DFT results

| compound | space group | case | method | remark | ΔHf [eV atom⁻¹] |
|---|---|---|---|---|---|
| PtBr₂Cl₂ | Cmmm | - | r2SCAN+rVV10 | - | -0.48 |
| GaBiTe2 | R-3m | - | WC | doubtful: it includes the strain energy of another functional's geometry | -0.20 |
| TlFe(BO₃)₂ | R3̄ | - | r2SCAN | - | -1.91 |
| In₂B₂NAs₃ | Amm2 | - | rSCAN | doubtful: it includes the strain energy of another functional's geometry | 0.18 |
| SrIn₂Sn₃ | C2/c | - | r2SCAN | - | -0.22 |
| BaPtPbH₂ | P6₃/mmc | - | r2SCAN | - | -0.63 |
| Pd2Al13 | P-1 | - | r2SCAN | - | -0.21 |
| Sr₂NiCu₃As₄ | P4̄m2 | - | r2SCAN | - | -0.60 |
| layered perovskite Sr2RuO4 | I4/mmm | - | OFR2 | - | -2.24 |
| V4CP2N | P-3m1 | - | vdW-DF3-opt2 | - | -0.90 |
| Sr₂Pt₃AgSn₄ | P4̄m2 | - | r2SCAN | - | -0.74 |
| K₄OS | Pnna | - | HSE06 | - | -1.03 |
| Ta5Fe | C2/m | - | r2SCAN | - | 0.02 |
| (BrF₄)(AsF₆) | P1̄ | - | r2SCAN+rVV10 | - | -1.65 |
| Sc2MgAg2Au2In | P-4m2 | - | r2SCAN | - | -0.54 |
| AgHg₂GaSeS₃ | Cm | - | r2SCAN | - | -0.43 |
| CuAl(Te₀.₆₂₅S₀.₃₇₅)₂ | I4̄2d | random substitutional alloy | r2SCAN+rVV10 | - | -0.56 |
| Ba₂Au₄ZnGe₃ | P4̄m2 | - | r2SCAN | - | -0.55 |
| Hf₄InC₂P | P6̄m2 | - | r2SCAN | - | -1.01 |
| beta-TaON | P21/c | - | B3LYP | - | -2.11 |
| Ti₂Ta₃Nb₄WS₁₆ | P6̄m2 | - | r2SCAN+rVV10 | - | -1.37 |
| MgLa₂SnO₆ | R3̄ | - | LDA | - | -3.13 |
| NbCr₄Ga | F4̄3m | - | r2SCAN | - | 0.17 |
| GdPd2SiGe | Cmcm | - | HSE06 | - | -0.99 |
| PtSbS | P2₁3 | - | LAK | - | -0.49 |
| RhCo4Al5 | P4/mmm | - | HSE06 | doubtful: it includes the strain energy of another functional's geometry | -0.62 |
| Ba₃MgPtO₆ | R3̄c | - | r2SCAN | - | -2.42 |
| Gd6IrO12 | R-3 | - | r2SCAN | - | -3.15 |
| TaPd₈Al₂ | Immm | - | r2SCAN | - | -0.62 |
| Ta₂Ni₉Cu | P4/mmm | - | r2SCAN | - | -0.21 |
| ThNp₂F₁₁ | Ibam | - | r2SCAN+U | - | -4.14 |
| Ir2NiCoAl4 | Cmmm | - | vdW-DF2 | - | -0.77 |